Computed values

| formula | symmetry | functional | result |
|---|---|---|---|
| AgSnTeO₆ | C2/c | r2SCAN meta-GGA | electrons per atom (filled shells, Ag 4d) 9.4; band centre from the valence band top (filled shells, Ag 4d) -2.60 eV; electrons per atom (filled shells, Sn 5s) 0.6; band centre from the valence band top (filled shells, Sn 5s) -6.90 eV; electrons per atom (filled shells, Sn 5p) 0.9; band centre from the valence band top (filled shells, Sn 5p) -4.40 eV |
| Y₃ZnGa₂ | P3̄m1 | r2SCAN meta-GGA | electrons per atom (filled shells, Y 4d) 2.2; band centre from the Fermi level (filled shells, Y 4d) -2.00 eV; electrons per atom (filled shells, Zn 3d) 9.9; band centre from the Fermi level (filled shells, Zn 3d) -7.34 eV; electrons per atom (filled shells, Ga 4s) 1.2; band centre from the Fermi level (filled shells, Ga 4s) -6.39 eV |
| RbPuSiS₄ | P1̄ | r2SCAN+rVV10 | electrons per atom (filled shells, S 3p) 4.7; band centre from the valence band top (filled shells, S 3p) -2.91 eV |
| YNiSi | Pnma | r2SCAN meta-GGA | electrons per atom (filled shells, Y 4d) 2.2; band centre from the Fermi level (filled shells, Y 4d) -2.63 eV; electrons per atom (filled shells, Ni 3d) 8.8; band centre from the Fermi level (filled shells, Ni 3d) -1.97 eV; electrons per atom (filled shells, Si 3p) 3.2; band centre from the Fermi level (filled shells, Si 3p) -2.80 eV |
| LuPu₂O₆ | Immm | r2SCAN+U | electrons per atom (filled shells, Pu 5f) 4.7; band centre from the Fermi level (filled shells, Pu 5f) -1.94 eV; electrons per atom (filled shells, O 2p) 4.7; band centre from the Fermi level (filled shells, O 2p) -3.12 eV |
| C₃₆H₃₀As₂N₂O₄Pd | P1̄ | r2SCAN+rVV10 | electrons per atom (filled shells, C 2p) 2.9; band centre from the valence band top (filled shells, C 2p) -4.31 eV; electrons per atom (filled shells, As 4s) 1.3; band centre from the valence band top (filled shells, As 4s) -10.80 eV; electrons per atom (filled shells, As 4p) 2.7; band centre from the valence band top (filled shells, As 4p) -3.44 eV |
| C₁₂H₁₄AgF₆N₆P | C2/c | r2SCAN+rVV10 | electrons per atom (filled shells, Ag 4d) 9.8; band centre from the valence band top (filled shells, Ag 4d) -2.76 eV; electrons per atom (filled shells, C 2p) 2.6; band centre from the valence band top (filled shells, C 2p) -5.98 eV; electrons per atom (filled shells, P 3p) 0.8; band centre from the valence band top (filled shells, P 3p) -8.75 eV |
| YPd₅Sn₂ | Immm | r2SCAN meta-GGA | electrons per atom (filled shells, Sn 5p) 2.5; band centre from the Fermi level (filled shells, Sn 5p) -3.43 eV |
| NiPt(BO₃)₂ | R3̄ | r2SCAN+U | electrons per atom (filled shells, O 2p) 4.9; band centre from the valence band top (filled shells, O 2p) -4.12 eV |
| Ca₂RuH₆ | Fm3̄m | r2SCAN meta-GGA | electrons per atom (filled shells, Ru 4d) 7.8; band centre from the valence band top (filled shells, Ru 4d) -0.92 eV; electrons per atom (filled shells, H 1s) 1.3; band centre from the valence band top (filled shells, H 1s) -2.80 eV |
| SrPd₄GaSn₂ | R3̄m | r2SCAN meta-GGA | electrons per atom (filled shells, Sn 5s) 1.4; band centre from the Fermi level (filled shells, Sn 5s) -7.71 eV; electrons per atom (filled shells, Sn 5p) 2.8; band centre from the Fermi level (filled shells, Sn 5p) -3.05 eV |
| LaAgSn | P6₃mc | r2SCAN meta-GGA | electrons per atom (filled shells, La 5d) 2.1; band centre from the Fermi level (filled shells, La 5d) -2.43 eV; electrons per atom (filled shells, La 4f) 0.2; band centre from the Fermi level (filled shells, La 4f) -1.81 eV; electrons per atom (filled shells, Ag 4d) 9.7; band centre from the Fermi level (filled shells, Ag 4d) -5.28 eV |
| LaYIrGe2 | C2/m | r2SCAN meta-GGA | electrons per atom (filled shells, La 5d) 2.1; band centre from the Fermi level (filled shells, La 5d) -2.52 eV; electrons per atom (filled shells, La 4f) 0.2; band centre from the Fermi level (filled shells, La 4f) -1.66 eV; electrons per atom (filled shells, Y 4d) 1.9; band centre from the Fermi level (filled shells, Y 4d) -2.34 eV |
| YbPd₃B | Pm3̄m | r2SCAN meta-GGA | electrons per atom (filled shells, Yb 5d) 1.6; band centre from the Fermi level (filled shells, Yb 5d) -3.75 eV; electrons per atom (filled shells, Yb 4f) 13.6; band centre from the Fermi level (filled shells, Yb 4f) -0.74 eV; electrons per atom (filled shells, Pd 4d) 9.2; band centre from the Fermi level (filled shells, Pd 4d) -3.66 eV |
| Fe12GaSi3 | R-3m | r2SCAN meta-GGA | electrons per atom (filled shells, Fe 3d) 6.9; band centre from the Fermi level (filled shells, Fe 3d) -2.51 eV; electrons per atom (filled shells, Ga 4s) 1.3; band centre from the Fermi level (filled shells, Ga 4s) -7.95 eV; electrons per atom (filled shells, Ga 4p) 2.8; band centre from the Fermi level (filled shells, Ga 4p) -4.01 eV |
| La₂Ag₄ZnGa₃ | P4̄m2 | r2SCAN meta-GGA | electrons per atom (filled shells, La 5d) 2.2; band centre from the Fermi level (filled shells, La 5d) -2.03 eV; electrons per atom (filled shells, La 4f) 0.1; band centre from the Fermi level (filled shells, La 4f) -1.53 eV; electrons per atom (filled shells, Ag 4d) 9.7; band centre from the Fermi level (filled shells, Ag 4d) -5.23 eV |
| Na₃Bi | P3̄c1 | r2SCAN+rVV10 | electrons per atom (filled shells, Bi 6s) 1.8; band centre from the valence band top (filled shells, Bi 6s) -9.61 eV; electrons per atom (filled shells, Bi 6p) 4.7; band centre from the valence band top (filled shells, Bi 6p) -0.98 eV |
| Ca₂Cu₄GeSi | P3̄m1 | r2SCAN meta-GGA | electrons per atom (filled shells, Si 3p) 3.9; band centre from the Fermi level (filled shells, Si 3p) -3.24 eV |
| C₈H₇NO₄ | P2₁/c | r2SCAN+rVV10 | electrons per atom (filled shells, C 2p) 2.7; band centre from the valence band top (filled shells, C 2p) -4.05 eV; electrons per atom (filled shells, H 1s) 0.7; band centre from the valence band top (filled shells, H 1s) -4.65 eV; electrons per atom (filled shells, O 2p) 4.4; band centre from the valence band top (filled shells, O 2p) -2.78 eV |
| La16Co5Ir3 | Cm | r2SCAN meta-GGA | electrons per atom (filled shells, Ir 5d) 8.0; band centre from the Fermi level (filled shells, Ir 5d) -2.97 eV |
| SrAuAl₆ | P4/mmm | r2SCAN meta-GGA | electrons per atom (filled shells, Au 5d) 9.5; band centre from the Fermi level (filled shells, Au 5d) -6.45 eV; electrons per atom (filled shells, Al 3p) 2.4; band centre from the Fermi level (filled shells, Al 3p) -3.34 eV |
| CaPt2GaGe | P4/nmm | r2SCAN meta-GGA | electrons per atom (filled shells, Pt 5d) 9.0; band centre from the Fermi level (filled shells, Pt 5d) -3.88 eV; electrons per atom (filled shells, Ga 4s) 1.4; band centre from the Fermi level (filled shells, Ga 4s) -6.93 eV; electrons per atom (filled shells, Ga 4p) 2.4; band centre from the Fermi level (filled shells, Ga 4p) -3.49 eV |
| CsTlRuO₄ | I4̄ | r2SCAN+rVV10 | electrons per atom (filled shells, Ru 4d) 5.5; band centre from the valence band top (filled shells, Ru 4d) -5.70 eV; electrons per atom (filled shells, O 2p) 4.8; band centre from the valence band top (filled shells, O 2p) -3.93 eV |
| CaPt₂B | P6₂22 | r2SCAN meta-GGA | electrons per atom (filled shells, Pt 5d) 9.0; band centre from the Fermi level (filled shells, Pt 5d) -3.46 eV; electrons per atom (filled shells, B 2p) 2.6; band centre from the Fermi level (filled shells, B 2p) -4.13 eV |
| Yb₄Ni₆Al₂₃ | C2/m | r2SCAN meta-GGA | electrons per atom (filled shells, Al 3p) 2.1; band centre from the Fermi level (filled shells, Al 3p) -3.70 eV |
| Hf₃ZnGa₃ | C2/m | r2SCAN meta-GGA | electrons per atom (filled shells, Hf 5d) 3.1; band centre from the Fermi level (filled shells, Hf 5d) -1.96 eV; electrons per atom (filled shells, Zn 3d) 9.9; band centre from the Fermi level (filled shells, Zn 3d) -7.73 eV; electrons per atom (filled shells, Ga 4s) 1.1; band centre from the Fermi level (filled shells, Ga 4s) -7.09 eV |
| Y₂Ni₂Pt₅Zn | P4/mbm | r2SCAN meta-GGA | electrons per atom (filled shells, Y 4d) 2.1; band centre from the Fermi level (filled shells, Y 4d) -3.31 eV; electrons per atom (filled shells, Ni 3d) 8.9; band centre from the Fermi level (filled shells, Ni 3d) -1.71 eV; electrons per atom (filled shells, Pt 5d) 9.1; band centre from the Fermi level (filled shells, Pt 5d) -3.42 eV |
| Ba2ZnSb2 | Ibam | r2SCAN+rVV10 | electrons per atom (filled shells, Sb 5p) 4.8; band centre from the valence band top (filled shells, Sb 5p) -1.61 eV |
| C₁₂H₁₄N₂NiO₄ | C2/c | r2SCAN+rVV10 | electrons per atom (filled shells, C 2p) 2.6; band centre from the valence band top (filled shells, C 2p) -5.47 eV; electrons per atom (filled shells, O 2p) 4.7; band centre from the valence band top (filled shells, O 2p) -4.00 eV |
| C₈H₁₂BrN₃O₃S | P2₁ | r2SCAN+rVV10 | electrons per atom (filled shells, C 2p) 2.5; band centre from the valence band top (filled shells, C 2p) -6.06 eV; electrons per atom (filled shells, H 1s) 0.6; band centre from the valence band top (filled shells, H 1s) -6.44 eV; electrons per atom (filled shells, O 2p) 4.6; band centre from the valence band top (filled shells, O 2p) -4.08 eV |
| Mg₂NbPt₃Sb₃ | Cc | r2SCAN meta-GGA | electrons per atom (filled shells, Sb 5p) 3.8; band centre from the valence band top (filled shells, Sb 5p) -3.96 eV |
| PdPtCuIn | F4̄3m | r2SCAN meta-GGA | electrons per atom (filled shells, In 5s) 1.1; band centre from the Fermi level (filled shells, In 5s) -6.76 eV; electrons per atom (filled shells, In 5p) 2.2; band centre from the Fermi level (filled shells, In 5p) -4.10 eV |